DFT results

[DFT-r2SCAN] AlTiHf2 [Pmma]: permittivity at 633 nm (ε1) = -2.7, permittivity at 633 nm (ε2) = 23
[DFT-r2SCAN] Ru6TaY5 [Immm]: permittivity at 633 nm (ε1) = 1.8, permittivity at 633 nm (ε2) = 16
[DFT-r2SCAN] Ga3MnSc4 [R-3m]: permittivity at 633 nm (ε1) = 6.0, permittivity at 633 nm (ε2) = 20
[DFT-r2SCAN] LaGeF [Cmcm]: permittivity at 633 nm (ε1) = 11, permittivity at 633 nm (ε2) = 12
[DFT-r2SCAN] Sc2Pt2Sn [C2/c]: permittivity at 633 nm (ε1) = 0.97, permittivity at 633 nm (ε2) = 19
[DFT-r2SCAN] ZnIrScY [F-43m]: permittivity at 633 nm (ε1) = 0.46, permittivity at 633 nm (ε2) = 8.3
[r2SCAN+rVV10] ZrSc4Sb5 [Immm]: permittivity at 633 nm (ε1) = 9.5, permittivity at 633 nm (ε2) = 15
[r2SCAN+rVV10] ordered Ba0.5Sr0.5Cu [P-6m2]: permittivity at 633 nm (ε1) = -9.6, permittivity at 633 nm (ε2) = 7.5